Simulation summary

Calculations on As12BaRh4 [Im-3] with r2SCAN yield a colour CIELAB (L*) of 75, a colour CIELAB (a*) of -4, a colour CIELAB (b*) of -3 and a colour CIELAB (C*) of 5. Calculations on LaSr2Te3 [P-3m1] with r2SCAN+rVV10 yield a colour CIELAB (L*) of 43, a colour CIELAB (a*) of -2, a colour CIELAB (b*) of -19 and a colour CIELAB (C*) of 19. With r2SCAN, we obtain for CuIrLa2Sn4 [Amm2] a colour CIELAB (L*) of 75, a colour CIELAB (a*) of 3, a colour CIELAB (b*) of 1 and a colour CIELAB (C*) of 3. Calculations on As3BiLa4 [Pmmm] with r2SCAN+rVV10 yield a colour CIELAB (L*) of 64, a colour CIELAB (a*) of 2, a colour CIELAB (b*) of -4 and a colour CIELAB (C*) of 4. Calculations on La3SbTe2 [Immm] with r2SCAN+rVV10 yield a colour CIELAB (L*) of 57, a colour CIELAB (a*) of 2, a colour CIELAB (b*) of -6 and a colour CIELAB (C*) of 6. With r2SCAN, we obtain for Ca2HfP4Ti [P2/m] a colour CIELAB (L*) of 66, a colour CIELAB (a*) of 8, a colour CIELAB (b*) of 5 and a colour CIELAB (C*) of 9. With r2SCAN+rVV10, we obtain for AuBiYb [P6_3mc] a colour CIELAB (L*) of 76, a colour CIELAB (a*) of -1, a colour CIELAB (b*) of -5 and a colour CIELAB (C*) of 5. Calculations on Ga3PdSc2 [Fmmm] with r2SCAN yield a colour CIELAB (L*) of 76, a colour CIELAB (a*) of 4, a colour CIELAB (b*) of 5 and a colour CIELAB (C*) of 6. Calculations on Al3Y2Zn4 [Cmce] with r2SCAN yield a colour CIELAB (L*) of 82, a colour CIELAB (a*) of 1, a colour CIELAB (b*) of 2 and a colour CIELAB (C*) of 3. Calculations on GeHf2V3 [P6_3/mmc] with r2SCAN yield a colour CIELAB (L*) of 77, a colour CIELAB (a*) of 2, a colour CIELAB (b*) of 1 and a colour CIELAB (C*) of 3. Calculations on CaPt4Tl [F-43m] with r2SCAN yield a colour CIELAB (L*) of 81, a colour CIELAB (a*) of 3, a colour CIELAB (b*) of -1 and a colour CIELAB (C*) of 3. Calculations on Au2Pd3Sn [Cmmm] with r2SCAN yield a colour CIELAB (L*) of 80, a colour CIELAB (a*) of 2, a colour CIELAB (b*) of 7 and a colour CIELAB (C*) of 7.